First-principles data

Q: What does AM05 give for C6 Si5 Sn1 (P3m1)?
A: The conduction-band effective mass is 0.44 m₀.

Q: What does r²SCAN+rVV10 give for Cd(C2H6OS)2(SCN)2 (P-1)?
A: The conduction-band effective mass is 3.40 m₀.

Task: estimate the DFT (r2SCAN) result for MgHgZn2Se4 (P-4m2).
Answer: conduction-band effective mass 0.12 m₀

Task: estimate the DFT (r2SCAN) result for K2CrWN4 (P1).
Answer: conduction-band effective mass 0.99 m₀